| Crystal | Symmetry | Method | Result |
|---|---|---|---|
| tetragonal Sr4PtTi3O12 | P4/m | r²SCAN shifted to the HSE06 gap | onset of direct absorption at 1 per μm 3.52 eV; calculated onset above band gap 0.81 eV; onset of direct absorption at 10 per μm 4.19 eV; direct absorption at 589 nm 0.00 per μm; efficiency of an ideal solar cell 0.5 μm thick by direct absorption 1.5 % |
| trigonal ordered Sn0.125Ge0.125Si0.75 | P3m1 | GFN1-xTB (tight binding) | calculated band gap 0.00 eV |